First-principles data

CoPtCu₅ in R3m, under biaxial strain of +2.4% in the (0001) plane by PBEsol+DMFT → electronic specific-heat coefficient γ 59.633 mJ/(mol K²)
Hf2Nb2WC5 in R3m, -0.8% biaxial strain in the (0001) plane by PBEsol+DMFT → electronic specific-heat coefficient γ 6.47 mJ/(mol K²)
ZrTi2Te6 in P-31m by PBEsol+DMFT → electronic specific-heat coefficient γ 10.170 mJ/(mol K²)
Sc₃Fe₂RuSi₃ in Amm2, under biaxial strain of -1.2% in the (001) plane by PBEsol+DMFT → electronic specific-heat coefficient γ 16.353 mJ/(mol K²)
HfTaMn₂ in P4/mmm by PBEsol+DMFT → electronic specific-heat coefficient γ 11.728 mJ/(mol K²)
Co₃NiAu₂Cu₂N₂ in Fmmm by PBEsol+DMFT → electronic specific-heat coefficient γ 172.7 mJ/(mol K²)
Co5NiB2 in C2 by PBEsol+DMFT → electronic specific-heat coefficient γ 86.16 mJ/(mol K²)
Ta₂W, (001) film, approximately 10 Å thick, with Ti on the outermost Ta sites by PBEsol+DMFT → electronic specific-heat coefficient γ 5.154 mJ/(mol K²)
ScTi₂RuN in I4/mcm by PBEsol+DMFT → electronic specific-heat coefficient γ 15.050 mJ/(mol K²)
ZrVSb in I4/mmm, (100) facet, t_film = 8.0 Å by PBEsol+DMFT → electronic specific-heat coefficient γ 5.619 mJ/(mol K²)
TiNi₅ in Cmmm by PBEsol+DMFT → electronic specific-heat coefficient γ 18.552 mJ/(mol K²)
BaSrNi₂Zn₂Ge₄ in C222, under an applied pressure of 8 GPa by PBEsol+DMFT → electronic specific-heat coefficient γ 12.90 mJ/(mol K²)
ThCr2Si2-type ScCo₂Si₂ by PBEsol+DMFT → electronic specific-heat coefficient γ 7.530 mJ/(mol K²)
anti-NiAs-type niobium nitride (NbN) by PBEsol+DMFT → electronic specific-heat coefficient γ 1.042 mJ/(mol K²) [measured: NbN (phase not stated): Sommerfeld coefficient = 2.6 mJ/(mol K²) (low-temperature specific heat)]
La₂YNi₂B₂N₃ in I4/mmm, (100) facet, t_film = 3.6 Å by PBEsol+DMFT → electronic specific-heat coefficient γ 5.79 mJ/(mol K²)
Rh₃PtCu₄ in P2/m, under an applied pressure of 12 GPa by PBEsol+DMFT → electronic specific-heat coefficient γ 17.072 mJ/(mol K²)